DFT results

## LaCuGe3 (lanthanum copper germanide) (I4mm, no. 107)
r2SCAN results
net magnetic moment μ: 0.00 μB/atom

## KGdHgSe3 (Cmcm)
r2SCAN+rVV10 results
net magnetic moment μ: 0.00 μB/atom

## intermetallic La6CuGa (I4/mmm, no. 139)
r2SCAN results
net magnetic moment μ: 0.00 μB/atom

## B2 PdAl
r2SCAN results
net magnetic moment μ: 0.00 μB/atom

## Zn3O2 (zinc oxide) (P42/mcm, no. 132)
r2SCAN results
net magnetic moment μ: 0.00 μB/atom

## La2Cu2O5 (lanthanum copper oxide) (P-1, no. 2)
r2SCAN+U results
net magnetic moment μ: 0.00 μB/atom

## Cu2Cr3HfS8 (copper chromium hafnium sulfide) (Pmna, no. 53)
r2SCAN results
net magnetic moment μ: 0.58 μB/atom

## CaRuO4 (calcium ruthenium oxide) (P-1, no. 2)
r2SCAN results
net magnetic moment μ: 0.00 μB/atom

## K2NpO4 (potassium neptunium oxide) (I4/mmm, no. 139)
r2SCAN+rVV10 results
net magnetic moment μ: 0.00 μB/atom

## CaAgTe2 (calcium silver telluride) (P21, no. 4)
r2SCAN results
net magnetic moment μ: 0.00 μB/atom

## EuCu4P3 (europium copper phosphide) (P4/mmm, no. 123)
optPBE-vdW results
net magnetic moment μ: 0.83 μB/atom

## InCr(BO3)2 (R-3, no. 148)
r2SCAN results
remark: the magnetic order is undecided
net magnetic moment μ: 0.30 μB/atom

## MnTiIrO6 (manganese titanium iridium oxide) (Pmn21, no. 31)
r2SCAN+U results
net magnetic moment μ: 0.22 μB/atom

## Ce2(CN2)NCl (Cmmm)
r2SCAN results
net magnetic moment μ: 0.29 μB/atom

## CrRhP (chromium rhodium phosphide) (Pnma, no. 62)
r2SCAN results
net magnetic moment μ: 0.00 μB/atom

## intermetallic Ni8Ga2Al (Immm, no. 71)
r2SCAN results
net magnetic moment μ: 0.18 μB/atom

## HfCrAs (Pnma)
PBEsol results
net magnetic moment μ: 0.00 μB/atom

## Tl3In3WO12 (thallium indium tungsten oxide) (R3, no. 146)
r2SCAN results
net magnetic moment μ: 0.00 μB/atom

## intermetallic WMo7 (Im-3m, no. 229)
r2SCAN results
net magnetic moment μ: 0.00 μB/atom

## Sr3Zr2NbN6 (strontium zirconium niobium nitride) (C2/m, no. 12)
r2SCAN+rVV10 results
net magnetic moment μ: 0.00 μB/atom

## Heusler Co2MnGa
rVV10 results
net magnetic moment μ: 1.02 μB/atom
measured: saturation moment per atom = 1.01 μB (cubic Heusler)

## intermetallic La8Hf15FeIr16 (P-4m2, no. 115)
r2SCAN results
net magnetic moment μ: 0.00 μB/atom

## Ir3WO8 (iridium tungsten oxide) (Immm, no. 71)
optB86b-vdW results
net magnetic moment μ: 0.00 μB/atom

## Fe2PtNi5 (Cmmm), +1.5% biaxial strain in the (001) plane, other dimensions held
WC results
net magnetic moment μ: 1.21 μB/atom

## Co7Ni2Cu (P3m1), -1.2% uniaxial strain along [0001]
PBEsol results
net magnetic moment μ: 1.22 μB/atom

## strontium carbonate (Cmcm, no. 63)
r2SCAN results
net magnetic moment μ: 0.00 μB/atom

## K3SnTe3 (potassium tin telluride) (P21/c, no. 14)
r2SCAN+rVV10 results
net magnetic moment μ: 0.00 μB/atom

## MnPt4Fe2Co3 (P2/m)
rev-vdW-DF2 results
net magnetic moment μ: 1.54 μB/atom

## BiInS3 (bismuth indium sulfide) (Pnma, no. 62)
vdW-DF-cx results
net magnetic moment μ: 0.00 μB/atom

## Ti3Mo2Si3 (P63/mcm)
r2SCAN+rVV10 results
net magnetic moment μ: 0.00 μB/atom

## V4W5Mo3O34 (vanadium tungsten molybdenum oxide) (P1, no. 1)
r2SCAN+rVV10 results
net magnetic moment μ: 0.00 μB/atom

## intermetallic Zr3Fe8Sn (R3m, no. 160)
r2SCAN results
net magnetic moment μ: 1.33 μB/atom